Calculated properties

tetragonal Tc2Al in I4/mmm, No. 139 by DFT (r2SCAN) => mean Tc Bader volume 17.8 Å3, mean Al Bader volume 6.1 Å3
monoclinic BaBiBSe4 in P2_1/m, No. 11 by r²SCAN+rVV10 => mean Ba Bader volume 27.4 Å3, mean Bi Bader volume 23.1 Å3, mean B Bader volume 6.5 Å3, mean Se Bader volume 31.1 Å3
hexagonal Hf2GeSb in P6_3/mmc, No. 194 by DFT (r2SCAN) => mean Hf Bader volume 15.2 Å3, mean Ge Bader volume 26.0 Å3, mean Sb Bader volume 31.5 Å3
Mo3Ni2Pt4 in C2/m by DFT (r2SCAN) => mean Mo Bader volume 12.9 Å3, mean Ni Bader volume 10.9 Å3, mean Pt Bader volume 16.9 Å3